DFT results

Task: estimate the PET-OMAD-S (machine-learned potential) result for HfTiS2Se2 (Pm) (remark: doubtful: it includes the strain energy of another functional's geometry).
Answer: formation energy from the elements -1.34 eV/atom

Q: What does r2SCAN+rVV10 give for I3O9Sc (No. 148)?
A: The frequency of the lowest Γ-point optical mode is 68 cm⁻¹, the highest Γ-point phonon frequency including LO–TO splitting is 864 cm⁻¹ and the smallest principal static dielectric constant is 6.58.